First-principles data

Within r2SCAN+U, monoclinic CrNa2F4 (space group P2_1/c) is found to have a Vzz(Na) of -0.70 ×10²¹ V/m², a ηQ(Na) of 0.48, a Na NQCC (absolute value) of 1.76 MHz, a highest zero-field quadrupole resonance frequency of the Na nuclei of 0.913 MHz, a Vzz(Cr) of -3.29 ×10²¹ V/m² and a ηQ(Cr) of 0.34. rhombohedral Al2CaAs2O7 (space group R32) was studied in r²SCAN, where its Vzz(Ca) equals -1.60 ×10²¹ V/m², its ηQ(Ca) equals 0.00, its Ca NQCC (absolute value) equals 1.58 MHz, its highest zero-field quadrupole resonance frequency of the Ca nuclei equals 0.338 MHz, its Vzz(Al) equals -1.45 ×10²¹ V/m² and its ηQ(Al) equals 0.00.